Calculated properties

Within DFT-r2SCAN, non-crystalline W₇₇Cu₂₃ (at.%) (remark: a learned potential made the glass; some cells are partly ordered; not converged) is found to have an absolute Seebeck coefficient at 300 K of 2.9 μV K⁻¹.
amorphous Mo57W43 was studied in DFT-r2SCAN (remark: a learned potential made the glass; some cells are partly ordered; not converged), where its absolute Seebeck coefficient at 300 K equals 0.0 μV K⁻¹.
non-crystalline Zr₅₄Ca₄₆ (at.%) was studied in DFT-r2SCAN (remark: a learned potential made the glass; the alloy has partly unmixed; not converged), where its absolute Seebeck coefficient at 300 K equals 0.9 μV K⁻¹.
non-crystalline W₇₆Si₂₄ (at.%) was studied in DFT-r2SCAN (remark: a learned potential made the glass; not converged), where its absolute Seebeck coefficient at 300 K equals -3.4 μV K⁻¹.
Within DFT-r2SCAN, amorphous W53Y47 (remark: a learned potential made the glass; the alloy has partly unmixed; not converged) is found to have an absolute Seebeck coefficient at 300 K of 2.5 μV K⁻¹.